{"formula": "GdTa3H8", "sg": "Pm-3m, cubic", "case": "element: H", "xc": "a learned potential, harmonic, at constant volume, on a structure that the potential relaxed and DFT didn't", "harmonic heat capacity at 298 K by a learned potential [J/(mol K)]": 116}
{"formula": "Ca3B2N4", "sg": "R-3m, rhombohedral", "xc": "a learned potential, harmonic, at constant volume, on a structure that the potential relaxed and DFT didn't", "harmonic heat capacity at 298 K by a learned potential [J/(mol K)]": 160.2}
{"formula": "ZnBe4S5", "sg": "Imm2, orthorhombic", "xc": "a learned potential, harmonic, at constant volume, on a structure that the potential relaxed and DFT didn't", "harmonic heat capacity at 298 K by a learned potential [J/(mol K)]": 188}
{"formula": "Be2ZnP2", "sg": "P-3m1", "xc": "a learned potential, harmonic, at constant volume, on a structure that the potential relaxed and DFT didn't", "harmonic heat capacity at 298 K by a learned potential [J/(mol K)]": 101.5}
{"formula": "K2SrZnSb2", "sg": "R-3m, rhombohedral", "case": "element: Sr", "xc": "a learned potential, harmonic, at constant volume, on a structure that the potential relaxed and DFT didn't", "harmonic heat capacity at 298 K by a learned potential [J/(mol K)]": 145.8}
{"formula": "PdZr3S6", "sg": "P31m", "xc": "a learned potential, harmonic, at constant volume, on a structure that the potential relaxed and DFT didn't", "harmonic heat capacity at 298 K by a learned potential [J/(mol K)]": 224}
{"formula": "SrCdSbH", "sg": "P-3m1", "case": "element: Sr", "xc": "PET-OMAD, harmonic, at constant volume, on a structure that the potential relaxed and DFT didn't", "harmonic heat capacity at 298 K by a learned potential [J/(mol K)]": 82.8}
{"formula": "LiTa3Au2H4", "sg": "P4/mmm, tetragonal", "case": "element: H", "xc": "a learned potential, harmonic, at constant volume, on a structure that the potential relaxed and DFT didn't", "harmonic heat capacity at 298 K by a learned potential [J/(mol K)]": 148}
{"formula": "Li7CuFe2O10", "sg": "C2, monoclinic", "xc": "PET-OMat, harmonic, at constant volume, on a structure that the potential relaxed and DFT didn't", "harmonic heat capacity at 298 K by a learned potential [J/(mol K)]": 394}
{"formula": "NiIr2", "sg": "Cmcm, orthorhombic", "case": "element: Ni", "xc": "a learned potential, harmonic, at constant volume, on a structure that the potential relaxed and DFT didn't", "harmonic heat capacity at 298 K by a learned potential [J/(mol K)]": 70.5}
{"formula": "GdIrBeH2", "sg": "P63/mmc", "case": "element: H", "xc": "a learned potential, harmonic, at constant volume, on a structure that the potential relaxed and DFT didn't", "harmonic heat capacity at 298 K by a learned potential [J/(mol K)]": 75.0}
{"formula": "CaTiN2", "sg": "Pmmn, orthorhombic", "xc": "a learned potential, harmonic, at constant volume, on a structure that the potential relaxed and DFT didn't", "harmonic heat capacity at 298 K by a learned potential [J/(mol K)]": 74.8}
{"formula": "Ir2BeZn", "sg": "Fm-3m, cubic", "case": "element: Zn", "xc": "a learned potential, harmonic, at constant volume, on a structure that the potential relaxed and DFT didn't", "harmonic heat capacity at 298 K by a learned potential [J/(mol K)]": 90.4}
{"formula": "Li2PdSi", "sg": "F-43m, cubic", "case": "element: Si", "xc": "a learned potential, harmonic, at constant volume, on a structure that the potential relaxed and DFT didn't", "harmonic heat capacity at 298 K by a learned potential [J/(mol K)]": 84.0}
{"formula": "BaReO3Cl3", "sg": "Pmn2_1, orthorhombic", "xc": "a learned potential, harmonic, at constant volume, on a structure that the potential relaxed and DFT didn't", "harmonic heat capacity at 298 K by a learned potential [J/(mol K)]": 166.4}
{"formula": "GdMgIr2H4", "sg": "Amm2, orthorhombic", "case": "element: H", "xc": "a learned potential, harmonic, at constant volume, on a structure that the potential relaxed and DFT didn't", "harmonic heat capacity at 298 K by a learned potential [J/(mol K)]": 120.8}
{"formula": "ScTiBe2Ge2", "sg": "P6_3/mmc, hexagonal", "case": "element: Ge", "xc": "a learned potential, harmonic, at constant volume, on a structure that the potential relaxed and DFT didn't", "harmonic heat capacity at 298 K by a learned potential [J/(mol K)]": 123.6}
{"formula": "RbLiMgI4", "sg": "I-4", "case": "element: Li", "xc": "a learned potential, harmonic, at constant volume, on a structure that the potential relaxed and DFT didn't", "harmonic heat capacity at 298 K by a learned potential [J/(mol K)]": 168.0}
{"formula": "Ca3Al2Ge4O14", "sg": "C2", "xc": "a learned potential, harmonic, at constant volume, on a structure that the potential relaxed and DFT didn't", "harmonic heat capacity at 298 K by a learned potential [J/(mol K)]": 405}
{"formula": "Re6CuSn3As11", "sg": "R3m", "case": "element: Sn", "xc": "a learned potential, harmonic, at constant volume, on a structure that the potential relaxed and DFT didn't", "harmonic heat capacity at 298 K by a learned potential [J/(mol K)]": 491}
{"formula": "MoGe2", "sg": "Pnma, orthorhombic", "case": "element: Ge", "xc": "a learned potential, harmonic, at constant volume, on a structure that the potential relaxed and DFT didn't", "harmonic heat capacity at 298 K by a learned potential [J/(mol K)]": 68.7}
{"formula": "LaPd3Be2", "sg": "P6/mmm, hexagonal", "xc": "a learned potential, harmonic, at constant volume, on a structure that the potential relaxed and DFT didn't", "harmonic heat capacity at 298 K by a learned potential [J/(mol K)]": 132.0}
{"formula": "BaVO3F", "sg": "Pnma, orthorhombic", "xc": "a learned potential, harmonic, at constant volume, on a structure that the potential relaxed and DFT didn't", "harmonic heat capacity at 298 K by a learned potential [J/(mol K)]": 116.4}
{"formula": "Os2Au3Al3", "sg": "P4/mmm, tetragonal", "xc": "a learned potential, harmonic, at constant volume, on a structure that the potential relaxed and DFT didn't", "harmonic heat capacity at 298 K by a learned potential [J/(mol K)]": 184.0}